When InGa₂S₃ (Cm) is calculated with r2SCAN, the ΔH_f is -0.74 eV atom⁻¹.

We ran PBEsol on RuTaAl₂ (I4/mmm) and found that its frequency of the lowest Γ-point optical mode (negative values denote imaginary frequencies) is 130.2 cm^-1.

We ran PBEsol on MgCdHgSe3 (P3m1) (-1.6% biaxial strain in the (11-20) plane) and found that its strain energy per atom is 3.305 meV/atom and its direction-averaged in-plane stress σ_ip (positive for tension) is -1.134 GPa.

We ran HSE06+D3 on chalcopyrite zinc silicon arsenide (I-42d) and found that its ΔH_f is -0.24 eV atom⁻¹. In experiments on ZnSiAs2 (I-42d), the formation enthalpy is -92.9 kJ/mol.

When ThBN (Cmcm) is calculated with linear response in PBEsol, the electron-phonon coupling constant λ is 0.31.

When LiSbS2 (Pna21) is calculated with r2SCAN, the ρ_calc is 3.66 g cm⁻³.

When thallium hexachlorostannate (Fm-3m) (-1.2% biaxial strain in the (001) plane) is calculated with PBEsol0, the calculated band gap E_g is 4.31 eV.

We ran r²SCAN+rVV10 on TiNb₃C₂ (Pm) and found that its ΔH_f is -0.64 eV atom⁻¹.